Simulation summary

[DFT (LDA)] Cr₂PAs (No. 31) (remark: another spin order may be lower): magnetic moment per formula unit = 1.24 μB
[DFT-r2SCAN] TaRh₃Ge₃ (No. 230): magnetic moment per formula unit = 0.00 μB
[PBEsol+U] Sr₂Mn₂O₅ (No. 55) (remark: not the ground state): magnetic moment per formula unit = 8.00 μB
[DFT-PBEsol] LiAl3 (R-3m): magnetic moment per formula unit = 0.00 μB
[DFT-r2SCAN] Be4SiC3 (R-3m): magnetic moment per formula unit = 0.00 μB
[DFT-PBE] PdFe (No. 221) (remark: not the ground state): magnetic moment per formula unit = 3.49 μB
[DFT-r2SCAN] CuSn₂Sb₃ (No. 156): magnetic moment per formula unit = 0.00 μB
[DFT-r2SCAN] Sr₂PbO₂(SO₄) (No. 36): magnetic moment per formula unit = 0.00 μB
[DFT (LDA)] GdSn3 (Pm-3m) (remark: not the ground state): magnetic moment per formula unit = 6.69 μB
[r2SCAN+U+rVV10] Cs₂MnBr₂Cl₄ (No. 139): magnetic moment per formula unit = 0.00 μB
[DFT-r2SCAN] LuW4B4 (Immm): magnetic moment per formula unit = 0.00 μB
[DFT-PBEsol] Co₅In₂Ni (No. 8) (remark: another spin order may be lower): magnetic moment per formula unit = 8.29 μB